ordered Mg0.4Zn0.6S0.6Se0.4 (R3m) by DFT (PBEsol) -> cell volume (hexagonal axes) 654.1 Å³, number of atoms in the cell 30
Zn2Pb4S3Se3 (P3m1) by DFT (PBEsol) -> unit cell volume 352.4 Å³, number of formula units Z 1
pyrochlore Sn2La2O7 by DFT (PBEsol) -> volume of the conventional unit cell 1225 Å³, number of atoms in the cell 88, volume per atom 13.92 Å³
cadmium mercury selenide Cd3Hg2Se5 (I-4m2) by PBEsol0+SOC -> volume of the unit cell 557.8 Å³, number of formula units Z 2
barium cobalt oxide Ba3Co2O8 (R-3m) by r2SCAN+U -> unit-cell volume (hexagonal axes, Z = 3) 599.0 Å³
ideal beta-cristobalite GeO2 by r2SCAN+D3(BJ) -> volume of the unit cell 503.9 Å³, number of formula units Z 8
cesium potassium yttrium fluoride Cs3K2YF9 (P-3m1) by DFT (r2SCAN) -> cell volume (Z = 1) 329.4 Å³
intermetallic TiVRh (P2/c) by PET-OMAD-S (machine-learned potential) -> cell volume V (24 atoms) 336.1 Å³, volume per atom 14.00 Å³
nickel tungsten phosphide NiWP2 (P6_3/mmc) by DFT (LDA) -> volume of the unit cell 104.2 Å³, number of formula units Z 2
intermetallic RhPt2Ni5 (I4/mmm) by DFT (PBEsol) -> unit cell volume (Z = 2) 193.5 Å³, volume per atom 12.09 Å³
lanthanum bismuth aluminum oxide La2BiAlO6 (P4/mmm) by PET-OMat-S (machine-learned potential) -> unit-cell volume 144.9 Å³, number of formula units Z 1
intermetallic Ti4MnCo3 (P4/mmm) by DFT (PBEsol) -> unit-cell volume 100.6 Å³, number of atoms in the cell 8
intermetallic NbCd (Pmma) by CHGNet 0.3.0 (machine-learned potential) -> cell volume (Z = 2) 77.22 Å³, volume per atom 19.31 Å³
ordered InSb0.5P0.5 (I-42d) by r2SCAN+rVV10 -> cell volume V 475.0 Å³, number of atoms in the cell 16, volume per atom 29.69 Å³
Cd4PbTe2Se3 (Cm) by PET-MAD-S 1.6 (machine-learned potential) -> conventional cell volume (20 atoms) 651.6 Å³
In2TeS4 (C2/m) by HSE06+D3 -> unit cell volume 383.5 Å³, number of atoms in the cell 14
TiO2 (Pnma) by MACE-MPA-0 (machine-learned potential) (remark: doubtful) -> unit cell volume 207.3 Å³, number of formula units Z 4
lithium yttrium osmium oxide LiY2OsO6 (P2_1/c) by SevenNet-0 (machine-learned potential) -> unit cell volume (20 atoms) 235.0 Å³
NbEuCeSrO6 (P-1) by r2SCAN+U -> unit cell volume (Z = 2) 294.8 Å³
Fe2PtNi (Pmm2) by DFT (r2SCAN) -> volume of the unit cell (Z = 1) 51.54 Å³
CaVO2 (R-3m) by DFT (LDA) (remark: not the ground state; doubtful) -> unit cell volume (hexagonal axes, Z = 3) 125.5 Å³
Cu6SeO5 (Cm) by rSCAN -> volume of the unit cell 292.0 Å³, number of atoms in the cell 24
rocksalt LaN by optB88-vdW -> cell volume 148.9 Å³, number of atoms in the cell 8
cubic InAs (F-43m) by PET-OMat-S (machine-learned potential) -> unit-cell volume 237.4 Å³, number of formula units Z 4, volume per atom 29.67 Å³
intermetallic CsKMgPb (Ama2) by PET-MAD-S 1.6 (machine-learned potential) -> unit-cell volume (Z = 4) 740.5 Å³
Al2CaSiN4 (P2_1) by DFT (r2SCAN) -> cell volume (Z = 2) 183.8 Å³, volume per atom 11.49 Å³
Si-I by SevenNet-0 (machine-learned potential) -> conventional cell volume 163.1 Å³, number of atoms in the cell 8
In2AlSb3 (P3m1) by DFT (r2SCAN) -> cell volume (6 atoms) 199.4 Å³, volume per atom 33.23 Å³
calcium lead tin fluoride Ca2PbSnF8 (P4mm) by PBE+D3(BJ) -> volume of the conventional unit cell (12 atoms) 185.2 Å³
strontium nickel copper arsenide Sr2NiCuAs2 (P-6m2) by DFT (PBEsol) -> cell volume V (6 atoms) 127.9 Å³, volume per atom 21.32 Å³
Fe2O3 (R3m) by r2SCAN+U -> cell volume (hexagonal axes, 15 atoms) 160.8 Å³
palladium boride PdB (P4/nmm) by rSCAN -> volume of the conventional unit cell 44.64 Å³, number of atoms in the cell 4